First-principles data

[r²SCAN+U] NiMnF8 (C2/m) (remark: the magnetic order is undecided): net moment per formula unit = 0.00 μB
[r²SCAN+rVV10] Li4Re4O8BrF15 (Pm): net magnetic moment = 0.00 μB per formula unit
[HSE06] BaMn2P2O (P4/mmm): net moment = 0.00 μB/formula unit
[r²SCAN+U+rVV10] TlIn2CrCl6 (P21/c): net magnetic moment = 3.0 μB per formula unit
[r²SCAN+rVV10] TaW2B4 (Immm): magnetic moment per formula unit = 0.00 μB
[TASK] CrAg3Te4 (P-43m) (remark: another spin order may be lower): magnetic moment = 1.04 μB/formula unit
[SOGGA] CrPt2 (Cmcm) (remark: another spin order may be lower): magnetic moment per formula unit = 2.51 μB
[r2SCAN] Co9Si (Imma): total spin moment = 16.35 μB per formula unit
[r2SCAN] AlMo3O6 (R-3) (remark: the magnetic order is undecided): magnetic moment = 0.00 μB per formula unit
[PBE] ThCr2Si2-type BaCo2As2 (remark: other calculations of this phase find no net moment): net magnetic moment = 1.03 μB per formula unit
[r2SCAN] LiNdTi2O6 (Pmc21) (remark: 4f moments left out): total magnetic moment = 0.00 μB/formula unit
[PBEsol] Sr7Bi16TiO48 (P-31m): total magnetic moment = 0.00 μB/formula unit
[r2SCAN] MnCoAlSn (F-43m) (remark: another spin order may be lower): net magnetic moment = 4.75 μB per formula unit
[SOGGA] Co2Au2In3Sn (Pmm2) (remark: another spin order may be lower): total magnetic moment per formula unit = 1.80 Bohr magnetons
[HSE06] Fe8Sb3As (I4mm) (remark: another spin order may be lower): magnetic moment = 24.01 μB/formula unit
[r²SCAN+U] Cs2UBr4F2 (C2/m): total spin moment = 2.00 μB per formula unit
[PBEsol+SOC] MgCuF4 (P21/c): magnetic moment = 1.00 μB per formula unit
[LDA] SiPN3 (Cc): total magnetic moment per formula unit = 0.00 Bohr magnetons
[r2SCAN] NaTaO3 (Im-3): total magnetic moment per formula unit = 0.00 Bohr magnetons
[HSE06] CeOs4P12 (Im-3) (remark: in its own antiferromagnetic order): net moment per formula unit = 0.00 μB
[HSE06] NaTbSe2 (R-3m) (remark: other calculations of this phase find no net moment): total magnetic moment per formula unit = 6.0 Bohr magnetons
[r²SCAN+rVV10] FeAlSb (P3m1): total spin moment = 0.00 μB/formula unit
[r²SCAN+rVV10] Sr2NbO4 (I4/mmm): total magnetic moment per formula unit = 0.00 Bohr magnetons
[BLYP] rutile NiF2 (remark: in its own antiferromagnetic order): total spin moment = 0.00 μB per formula unit
[r2SCAN] FeRu2Sn3 (Imma) (remark: another spin order may be lower): total spin moment per formula unit = 3.23 μB
[r2SCAN] Y10Si3Sb3 (P-62m): total spin moment per formula unit = 0.00 μB
[r2SCAN] Zr4IrGa (I422): total spin moment = 0.00 μB per formula unit
[r²SCAN+rVV10] triclinic CuWO4 (P-1): total magnetic moment per formula unit = 0.00 Bohr magnetons
[r²SCANh] Mg8Cd7ZnO16 (P-1): net moment per formula unit = 0.00 μB
[r²SCAN+rVV10] LiGdPo2 (R-3m): total spin moment = 0.00 μB per formula unit
[r2SCAN] CsCu2Cl3 (Cmcm): total magnetic moment = 0.00 μB/formula unit
[HSE06] Ba2Pb (P63/mmc): net magnetic moment = 0.00 μB/formula unit